First-principles data

Q: What does r2SCAN give for MgVTeO₆ in No. 163?
A: The energy separation between the spin-up and spin-down valence band maxima is 1.51 eV and the opposite-spin CBM relative to the overall CBM is 0.41 eV.

Q: What does r2SCAN give for K₄ReO₅ in No. 79?
A: The energy separation between the spin-up and spin-down valence band maxima is 2.27 eV and the opposite-spin CBM relative to the overall CBM is 0.23 eV.

Q: What does r2SCAN+rVV10 give for PuBr₂Cl₂ in No. 65?
A: The energy separation between the spin-up and spin-down valence band maxima is 0.41 eV and the opposite-spin CBM relative to the overall CBM is 1.29 eV.

Task: estimate the r2SCAN+U+rVV10 result for MnScCl₆ in No. 5.
Answer: energy separation between the spin-up and spin-down valence band maxima 0.90 eV and opposite-spin CBM relative to the overall CBM 2.58 eV